First-principles data

| crystal | symmetry | case | functional | remark | result |
|---|---|---|---|---|---|
| Ga8BiAs7 (gallium bismuth arsenide) | F-43m, no. 216 | (110) facet | the study of adsorption in HSE06 (starting from r²SCAN's structures) | on one of two sides that nearly tie | HSE06 ΔE_ads(O) 1.16 eV; HSE06 ΔE_ads(S) 0.02 eV; oxygen adsorption energy minus sulfur adsorption energy with the HSE06 hybrid functional 1.14 eV |
| Mn2O(BO3) | P21/c, no. 14 | - | r²SCAN+U | - | G 55 GPa; E-modulus 145 GPa |